Calculated properties

Within r²SCAN, Hf3Ge2 (P4/mbm) is found to have an average linear CTE at 1000 K of 8.4 10⁻⁶/K and an average linear CTE at 1300 K of 8.4 10⁻⁶/K.

orthorhombic Hf₂TiO₆ (Pbcn, #60) was studied in r2SCAN, of the electrons alone, at long wavelengths, where its linear birefringence equals 0.099 and its refractive index equals 2.242.

Within r2SCAN+rVV10, P6/mmm FeSn(10-10) on P42/mnm TiO2(101) (remark: this method failed a lab check: work of separation) is found to have an ideal work of separation (W_sep) of 1.23 J/m^2.

La on Ba's site in Ba3SnTeS4 (Cmcm) (site 4c at 0 0.05 0.25) was studied in r2SCAN+rVV10 with HSE06 band edges, where its photoluminescence linewidth at 300 K for recombination of a valence-band hole with the defect in charge state -1 equals 0.48 eV.

Within r2SCAN+rVV10, monoclinic AsSeI (P2₁/c, #14) is found to have an occupation n_4s per As atom of 1.9, an occupied As 4s band centre relative to the VBM of -10.15 eV, an occupation n_4p per As atom of 2.8, an occupation n_4p per Se atom of 4.2, an occupied Se 4p band centre relative to the VBM of -2.60 eV and an occupation n_5p per I atom of 5.2.

cubic WMnFe₄ (F4̄3m, #216) was studied in r²SCAN, where its average Bader volume per W atom equals 17.3 Å³, its average Bader volume per Mn atom equals 11.7 Å³ and its average Bader volume per Fe atom equals 11.7 Å³.

Positive charge carriers (holes) in rhombohedral CsMgH₃ (R3̄m, #166) was studied in HSE06 with spin–orbit coupling, where its maximum S²σ/τ at 300 K equals 18 ×10¹⁰ W/(m K² s), its maximum S²σ/τ at 600 K equals 37 ×10¹⁰ W/(m K² s) and its maximum S²σ/τ at 900 K equals 47 ×10¹⁰ W/(m K² s).

O vacancy in Y2Mo3O12 (Pba2) was studied in DD-RSH-CAM (remark: further charges may be stable), where its (+2/+1) level relative to the valence band maximum equals 3.68 eV, its (+2/+1) level's depth below the conduction band minimum equals 3.34 eV, its (+1/0) level relative to the valence band maximum equals 5.69 eV and its (+1/0) level's depth below the conduction band minimum equals 1.33 eV.

Mg4Ag5 (Immm) was studied in r²SCAN, where its interband imaginary permittivity ε″ at 0.5 eV equals 108, its interband imaginary permittivity ε″ at 0.75 eV equals 36, its interband imaginary permittivity ε″ at 1 eV equals 14, its interband imaginary permittivity ε″ at 1.25 eV equals 7.5, its interband imaginary permittivity ε″ at 1.5 eV equals 5.6 and its interband imaginary permittivity ε″ at 2 eV equals 9.4.

tetragonal Ag₂MnInS₄ (I4̄, #82) was studied in r²SCAN, where its magnitude of the In quadrupole coupling constant equals 18.1 MHz, its highest-frequency In NQR line equals 3.01 MHz, its EFG V_zz (S) equals 4.98 ×10²¹ V/m², its S-site field-gradient asymmetry parameter equals 0.05, its magnitude of the S quadrupole coupling constant equals 8.35 MHz and its highest-frequency S NQR line equals 4.18 MHz.

hexagonal VSe (P6₃/mmc, #194) (+2.4% (101̄0) biaxial strain, out-of-plane dimension fixed) was studied in PBEsol+DMFT (remark: not the ground state), where its largest persistent d-electron local moment in the paramagnet equals 2.981 μB and its highest instantaneous on-site magnetic moment of the d electrons equals 3.119 μB.

Within r²SCAN, monoclinic La₄Ag₂N (P2₁/m, #11) is found to have a magnetic moment of 0.1 μB per atom.

Within r²SCAN, orthorhombic NaLi₂AgS₂ (Ibam, #72) is found to have an effective mass of holes in the c direction of 0.47 m₀, a b-axis hole effective mass of 1.1 m₀ and a hole effective mass along a of 1.1 m₀.

rhombohedral ordered Mg₂Sn₀.₅Si₀.₅ (R3̄m, #166) was studied in r²SCAN, where its hole effective mass in the ab plane equals 0.23 m₀ and its effective mass of holes in the c direction equals 1.0 m₀.

Within r²SCAN, rhombohedral Ni₄Ga₃ (R3̄, #148) is found to have a NN Ni–Ga separation of 2.43 Å and a distance between nearest nickel atoms of 2.48 Å.

Within GGA-PBEsol, Cu2InGaO4 (C2/m) is found to have a volume of 12 Å³ per atom.